Simulation summary

| formula | symmetry | system | theory | result |
|---|---|---|---|---|
| monoclinic La$_6$Si$_2$SbTe$_3$ | C2/m, No. 12 | - | r2SCAN+rVV10 | electrons per atom (filled shells, Sb 5s) 1.5; band centre from the Fermi level (filled shells, Sb 5s) -9.03 eV; electrons per atom (filled shells, Sb 5p) 3.7; band centre from the Fermi level (filled shells, Sb 5p) -2.14 eV; electrons per atom (filled shells, Te 5s) 1.6; band centre from the Fermi level (filled shells, Te 5s) -11.66 eV |
| monoclinic Mo$_2$ZnO$_7$ | P2$_1$, No. 4 | electron transport | HSE06 with spin–orbit coupling | Seebeck coefficient at 300 K (doping 1e+18 per cm³) -726 μV/K; Seebeck coefficient at 300 K (doping 1e+19 per cm³) -528 μV/K; Seebeck coefficient at 300 K (doping 1e+20 per cm³) -331 μV/K; Seebeck coefficient at 300 K (doping 1e+21 per cm³) -144 μV/K |